First-principles data

PdNb2Te5Se [Cm]
functional: PET-OMat-S (machine-learned potential)
remark: doubtful: it includes the strain energy of another functional's geometry
energy of mixing from PdNb2Se6 and PdNb2Te6 in the C2/m structure: 6.678 meV/atom